DFT results

HfZr2N (space group Cmc21) was studied in BEEF-vdW, where its unit cell volume (16 atoms) equals 287.3 Å³.
Within PBEsol, Pb4SeS3 (space group Pm-3m) is found to have a unit cell volume of 211.9 Å³ and a number of atoms in the cell of 8.
Within PET-OMat-S+D3(BJ) (machine-learned potential), ZrPCl (space group P3m1) is found to have a unit cell volume of 68.20 Å³ and a number of formula units Z of 1.
Within r2SCAN, TiMn2C (space group I4/mmm) is found to have a unit cell volume (Z = 2) of 95.92 Å³.